| Crystal | Symmetry | Method | Remark | Result |
|---|---|---|---|---|
| tetragonal SrRuCoAs₂ | #119 | BLYP | - | density of states within about 0.2 eV of the Fermi energy 0.465 states/eV per atom |
| rhombohedral V₂Mo₂O₁₁ | #166 | r²SCAN and r²SCAN+rVV10 | has imaginary modes | ion-clamped dielectric constant 7.39; real part of the refractive index 2.72; double refraction 0.382; sub-bandgap reflectance 0.214; αe 33.4 Å³ per formula unit; maximum polar LO phonon wavenumber 1035 cm-1 |
| Lu2Pd2Si | Immm | PET-OMAD-S (machine-learned potential) | - | modulus of rigidity (Hill average) 35.58 GPa; VRH-averaged elastic modulus E 96.61 GPa; Poisson's ratio (Voigt–Reuss–Hill average) 0.357; vL (polycrystal) 3.921 km/s; polycrystalline shear wave velocity 1.846 km/s; ΘD (elastic) 232.7 K |
| Lu9ZnGa2 | Cmmm | DFT-PBEsol | without LO-TO splitting | ω_max(Γ) 153 cm-1 |